formula & space group & system & method & remark & result & observed \\
\hline
Ag3CuF6 & No. 14 & - & r²SCAN+U & - & Vzz(Cu) -20.8 ×10²¹ V/m²; asymmetry parameter of the electric field gradient at Cu 0.47; Cu quadrupolar coupling constant CQ (absolute value) 111 MHz; highest Cu NQR frequency 57.4 MHz & - \\
PtAg5 & No. 187 & - & EAM (force field) & without LO-TO splitting & maximum zone-center phonon frequency (no LO-TO splitting) 170 cm^-1 & - \\
scheelite-type YVO4 & I41/a & - & r2SCAN & - & modulus of rigidity 64 GPa; elastic modulus (E) 170 GPa & YVO4 (I41/amd): Young's modulus 133 GPa \\
Ca3MgO4 & Cmmm & - & r2SCAN & - & position of the strongest infrared absorption band 235 cm^-1; maximum IR mode intensity 955 km/mol; total IR intensity 5510 km/mol; highest polar LO phonon frequency 608 cm^-1 & - \\
Bi in place of Si at the interface of CoSi2(111) on Si(111), type A & - & 0.65×10¹⁴ per cm² & r2SCAN & an idealized interface; this method failed its lab check & ΔSBH for electrons (doped − undoped) -0.04 eV & - \\
WMnAl & No. 107 & - & r2SCAN & - & W 5d partial density of states at the Fermi level per eV per W atom 0.42; Mn 3d partial density of states at the Fermi level per eV per Mn atom 0.60; Al 3p partial density of states at the Fermi level per eV per Al atom 0.063 & - \\
BeNaAgSiSe4 & I-4 & -1.6% uniaxial strain along [110] & RS-DDH & - & calculated smallest direct gap 2.884 eV & - \\
Tl2HgSnSe4 & No. 121 & - & r2SCAN & - & powder SHG coefficient 17.4 pm/V; d_max for E(2ω) ∥ E(ω) 23.7 pm/V; Miller's rule coefficient Δ 0.031 pm/V & - \\
LiTiO2 & No. 227 & - & r2SCAN & - & highest magnetic moment on any atom 0.58 μ_B; saturation magnetization 0.04 T; absolute spin polarisation at the Fermi level 12 %; energy gain of the FM state over the most stable alternative spin configuration -10 meV per magnetic atom & - \\
Ca5PtAg2 & No. 55 & - & r2SCAN & - & ħω_p 3.15 eV; square root of the mean-square Fermi velocity 4.53 ×10⁵ m/s; ρλ 23.8 ×10⁻¹⁶ Ω m²; lowest free-carrier plasma energy 2.75 eV; Drude plasma energy (maximum over directions) 3.36 eV; figure of merit ρλ along the optimal transport axis 21.2 ×10⁻¹⁶ Ω m² & - \\
Zr6ZnN & No. 2 & - & r2SCAN & - & volume 20 Å3/atom & - \\
Y2Cu7Ga3 & No. 10 & - & r2SCAN & - & volume 15 Å3/atom & - \\
FeOsIrGe & F-43m & (110) surface, slab: large & r2SCAN & - & adsorption energy E_ads of F at the r2SCAN level -0.59 eV & - \\
CaPtGaAl2 & No. 107 & - & PET-OMat-S (machine-learned potential) & - & Voigt–Reuss–Hill shear modulus 32.62 GPa; VRH-averaged elastic modulus E 86.16 GPa; C11 106.1 GPa; C12 54.67 GPa; C13 68.29 GPa; C33 139.2 GPa & - \\
33R-SiC & - & (10-11) face, top layer SiC, then SiC and SiC, from the bulk band edges & HSE06 & - & surface electron affinity (EA) 3.5 eV & SiC (phase not stated): surface electron affinity 4 eV \\
MgAl2TiO6 & No. 146 & point defect F_O, site 9b at 0.06 0.7 0.28 & HSE06 & further charges may be stable & (+1/0) thermodynamic transition level above the valence band edge 4.07 eV; (+1/0) thermodynamic transition level below the conduction band edge 1.17 eV & - \\